Simulation summary

- LiFe(SO4)F (space group C2/c), element: Li: PBEsol+U+V (each end's U and V by linear response) PBEsol+U+V average voltage for complete lithium deintercalation 4.21 V